DFT results

Task: estimate the PBE linear response, Monte Carlo result for C15 HfFe2 (transition: Curie).
Answer: T_C from linear-response J_ij 824 K
In experiments on it, the Curie temperature is 591 K (MgCu2 type).

Task: estimate the PBE linear response, Monte Carlo result for Cu2FeO4 (I41/amd) (transition: Curie).
Answer: T_C from linear-response J_ij 1060 K

Task: estimate the PBE linear response, Monte Carlo result for Co2SeS3 (Pm, No. 6) (transition: Curie).
Answer: T_C from linear-response J_ij 358 K

Q: What does r2SCAN linear response, Monte Carlo give for Fe7Ni (Im-3m, No. 229) (transition: Curie)?
A: The T_C from linear-response J_ij is 1748 K.